LaMgAg$_2$Al (No. 119) by r2SCAN → La 5d orbital occupancy per atom 2.2, occupied La 5d band center relative to the Fermi level -1.82 eV, La 4f orbital occupancy per atom 0.1, occupied La 4f band center relative to the Fermi level -1.39 eV, Ag 4d orbital occupancy per atom 9.8, occupied Ag 4d band center relative to the Fermi level -5.35 eV
GeO (No. 57) by r²SCAN+rVV10 → magnitude of the O quadrupole coupling constant 3.60 MHz, highest NQR transition frequency for O 1.06 MHz
Sc6As3TeSe2 (C2/m) by mBEEF → E$_f$ -1.55 eV per atom
MoFeRhPt (No. 119) by r2SCAN → molybdenum site moment -0.57 μB, iron site moment 3.06 μB, rhodium site moment 0.14 μB, platinum site moment 0.06 μB
Cs$_2$KTlPb$_2$(CO$_3$)$_2$AtF$_3$ (No. 187) by r2SCAN → total magnetic moment per atom 0.00 μB/atom
La3Ru (Cmcm) by r2SCAN → unscreened plasma energy of the conduction electrons 2.69 eV, lowest of the three principal unscreened plasma energies 2.33 eV, energy of the lowest-lying plasmon 10.21 eV, localised surface plasmon Q factor (−ε$_1$/ε$_2$) for 633 nm light 0.06, opaque-surface solar absorptance α$_{sol}$ 39 %, luminous transmittance T$_{lum}$ for a 10 nm thin film 21 %
TiRuSi (Ima2) by r2SCAN → average Ti Bader charge 1.46 e, average Ru Bader charge -1.03 e, average Si Bader charge -0.43 e
Y$_6$In$_2$CO (No. 225) by r2SCAN → E$_f$ -1.18 eV per atom
CoAu3Sn4 (P-3m1) by MVS → theoretical bandgap 0.00 eV
Sr$_2$CoRhIn$_4$ (No. 38) by r2SCAN → electric field gradient V$_{zz}$ at Co 2.67 ×10²¹ V/m², η$_Q$(Co) 0.20, magnitude of the Co quadrupole coupling constant 27.2 MHz, highest NQR transition frequency for Co 5.80 MHz, electric field gradient V$_{zz}$ at Rh 4.07 ×10²¹ V/m², η$_Q$(Rh) 0.23
Ni2GaAl2 (P-3m1) by r2SCAN (remark: metallic, and in good metals electrons carry most of the heat) → Wiedemann–Franz estimate of the electron thermal conductivity in PBEsol at 300 K 130 W/mK, ratio of bulk to shear moduli (K/G) 1.57, longitudinal wave velocity 6.78 km/s, transverse speed of sound 3.98 km/s, average acoustic velocity 4.41 km/s, Debye temperature θ$_D$ 551 K, κ$_{ph}$,min 1.4 W/mK
Ba$_6$Te$_5$S (No. 12) by r²SCAN+rVV10 → C$_{11}$ 58.8 GPa, C$_{12}$ 17.7 GPa, C$_{13}$ 25.4 GPa, C$_{22}$ 58.6 GPa, C$_{23}$ 25.3 GPa, C$_{33}$ 51.0 GPa
stannite-type Cu$_2$HgSiTe$_4$, CB electrons by HSE06 + SOC → Seebeck coefficient S at T = 600 K and doping concentration 1e+18 cm⁻³ -445 μV K⁻¹, Seebeck coefficient S at T = 600 K and doping concentration 1e+19 cm⁻³ -254 μV K⁻¹, Seebeck coefficient S at T = 600 K and doping concentration 1e+20 cm⁻³ -100 μV K⁻¹
SrSnTeO6 (P312), Al on Sn's site, in the growth that favours it most by r²SCAN with HSE06 band edges (remark: further charges may be stable) → formation energy in the -1 charge state with the Fermi level at the valence band maximum 3.11 eV
SnCl$_2$F$_2$ (No. 2) by r²SCAN+rVV10 → energy separation between the two highest valence bands 0.01 eV
FrTcF$_8$ (No. 129) by r2SCAN → mean atomic volume 16.4 Å³/atom
C$_{12}$H$_{12}$CdI$_2$N$_2$ (No. 15) by r²SCAN+rVV10 → E$_f$ -0.12 eV per atom
C$_{32}$H$_{22}$F$_{10}$N$_2$O$_6$ (No. 2), V$_\text{H}$, 2i Wyckoff site with reduced coordinates (0.26, 0.74, 0.36) by HSE06 (remark: further charges may be stable) → E(1+/0) - E$_{VBM}$ 0.48 eV, E$_{CBM}$ - E(1+/0) 3.06 eV
Al2Mo3O12 (Pbcn), interstitial O, in the growth that favours it most by r²SCAN with HSE06 band edges → formation energy in the +2 charge state with the Fermi level at the valence band maximum 2.12 eV, formation energy in the +1 charge state with the Fermi level at the valence band maximum 1.34 eV, formation energy in the 0 charge state with the Fermi level at the valence band maximum 2.54 eV, formation energy in the -1 charge state with the Fermi level at the valence band maximum 5.80 eV, formation energy in the -2 charge state with the Fermi level at the valence band maximum 9.29 eV
CaIn$_2$P$_2$ (No. 194), mobile holes (h⁺) by HSE06 + SOC → maximum power factor divided by relaxation time at 300 K 3.8 ×10¹⁰ W/(m K² s), maximum power factor divided by relaxation time at 600 K 9.2 ×10¹⁰ W/(m K² s), maximum power factor divided by relaxation time at 900 K 15 ×10¹⁰ W/(m K² s)
Pb(OH)I (Pnma), electrons by r²SCAN + SOC → Seebeck coefficient S at T = 600 K and doping concentration 1e+18 cm⁻³ -681 μV K⁻¹, Seebeck coefficient S at T = 600 K and doping concentration 1e+19 cm⁻³ -483 μV K⁻¹, Seebeck coefficient S at T = 600 K and doping concentration 1e+20 cm⁻³ -288 μV K⁻¹, Seebeck coefficient S at T = 600 K and doping concentration 1e+21 cm⁻³ -110 μV K⁻¹
ordered Mg$_{0.5}$Cd$_{0.5}$O (No. 8) by r2SCAN (remark: signs depend on the cell's orientation) → piezoelectric constant e$_{11}$ -0.94 C/m², piezoelectric constant e$_{12}$ 0.35 C/m², piezoelectric constant e$_{13}$ 0.54 C/m², piezoelectric constant e$_{15}$ -0.32 C/m², piezoelectric constant e$_{24}$ 0.78 C/m², piezoelectric constant e$_{26}$ 0.34 C/m²
Sr$_2$Bi$_2$O$_2$S$_3$ (No. 12), CB electrons by r²SCAN + SOC → Seebeck coefficient S at T = 600 K and doping concentration 1e+18 cm⁻³ -640 μV K⁻¹, Seebeck coefficient S at T = 600 K and doping concentration 1e+19 cm⁻³ -442 μV K⁻¹, Seebeck coefficient S at T = 600 K and doping concentration 1e+20 cm⁻³ -249 μV K⁻¹, Seebeck coefficient S at T = 600 K and doping concentration 1e+21 cm⁻³ -70 μV K⁻¹
orthorhombic SiS$_2$(110) with a tetragonal Sr$_2$TiO$_4$(001) overlayer, coincidence cell 2 by r²SCAN+rVV10 with HSE06 band edges → VBO (Sr$_2$TiO$_4$ relative to SiS$_2$) 1.89 eV, CBO (Sr$_2$TiO$_4$ relative to SiS$_2$) 1.55 eV
Ca$_5$BiP$_2$ (No. 140) by r²SCAN+rVV10 → C$_{11}$ 91.9 GPa, C$_{12}$ 26.0 GPa, C$_{13}$ 21.2 GPa, C$_{33}$ 77.7 GPa, C$_{44}$ 32.4 GPa, C$_{66}$ 42.6 GPa
corkite (PbFe$_3$(PO$_4$)(SO$_4$)(OH)$_6$) by r²SCAN+U (remark: without LO-TO splitting) → highest optical phonon frequency at Γ 3543 1/cm
PbB$_4$O$_7$ (No. 31), CB electrons by r²SCAN + SOC → Seebeck coefficient S at T = 600 K and doping concentration 1e+18 cm⁻³ -572 μV K⁻¹, Seebeck coefficient S at T = 600 K and doping concentration 1e+19 cm⁻³ -375 μV K⁻¹, Seebeck coefficient S at T = 600 K and doping concentration 1e+20 cm⁻³ -188 μV K⁻¹, Seebeck coefficient S at T = 600 K and doping concentration 1e+21 cm⁻³ -45 μV K⁻¹
La$_3$Pt$_3$Bi$_4$ (No. 220) by r²SCAN+rVV10 → B$_0$ 84 GPa
MgV$_2$Cl$_6$ (No. 12) by r²SCAN+U+rVV10 → distance to the convex hull 0.0 meV per atom, mass density 2.88 g cm⁻³
Tm$_2$Pt (No. 62) by r2SCAN → E$_f$ -1.11 eV per atom
Na$_2$PbRhF$_8$ (No. 10) by r2SCAN → hole effective mass along the b axis 1.1 m_0, hole effective mass m$_h$* at 2° from [100] 7.7 m_0, valence-band hole effective mass at an angle of 2° to the reciprocal axis c* 29 m_0
Hf$_2$GeS$_4$Se$_2$ (No. 8) by r²SCAN+rVV10 → mean atomic volume 23.3 Å³/atom